First-principles data

Calculations on WFe<sub>2</sub>Zn (Fm-3m, cubic) with DFT (r2SCAN) yield a mean Bader charge (W) of 0.11 e, a mean Bader charge (Fe) of -0.06 e and a mean Bader charge (Zn) of 0.01 e.
Calculations on Li<sub>4</sub>AlNbO<sub>6</sub> (C2, monoclinic) with DFT (r2SCAN) yield a mean Bader charge (Li) of 0.90 e, a mean Bader charge (Al) of 2.58 e, a mean Bader charge (Nb) of 2.83 e and a mean Bader charge (O) of -1.50 e.
With r²SCAN+rVV10, we obtain for Sb2TeSe2 (Pnma) a mean Bader charge (Sb) of 0.83 e, a mean Bader charge (Te) of -0.32 e and a mean Bader charge (Se) of -0.68 e.
Calculations on Fe2Zn (Cmcm) with DFT (r2SCAN) yield a mean Bader charge (Fe) of 0.02 e and a mean Bader charge (Zn) of -0.04 e.
Calculations on LiAgTiF<sub>6</sub> (P-31c, trigonal) with DFT (r2SCAN) yield a mean Bader charge (Li) of 0.92 e, a mean Bader charge (Ag) of 0.87 e, a mean Bader charge (Ti) of 2.53 e and a mean Bader charge (F) of -0.72 e.
With DFT (r2SCAN), we obtain for ZrRh<sub>4</sub>Zn<sub>2</sub>In (P4/mmm, tetragonal) a mean Bader charge (Zr) of 1.73 e, a mean Bader charge (Rh) of -0.77 e, a mean Bader charge (Zn) of 0.35 e and a mean Bader charge (In) of 0.68 e.
With DFT (r2SCAN), we obtain for Hf<sub>2</sub>Fe<sub>2</sub>Ir<sub>2</sub>GaAl (P-4m2, tetragonal) a mean Bader charge (Hf) of 1.65 e, a mean Bader charge (Fe) of -0.43 e, a mean Bader charge (Ir) of -2.34 e, a mean Bader charge (Ga) of 0.35 e and a mean Bader charge (Al) of 1.90 e.
With DFT (r2SCAN), we obtain for SrIr<sub>4</sub>SnP<sub>2</sub> (P4/mmm, tetragonal) a mean Bader charge (Sr) of 1.46 e, a mean Bader charge (Ir) of -0.56 e, a mean Bader charge (Sn) of 1.02 e and a mean Bader charge (P) of -0.12 e.